KYbO2 (space group P63/mmc, no. 194)
functional: the free ion's multiplets
μ_eff (free f ion, 300 K): 4.5 μB

Yb3AlC (space group Pm-3m, no. 221)
functional: the free ion's multiplets
μ_eff (free f ion, 300 K): 4.5 μB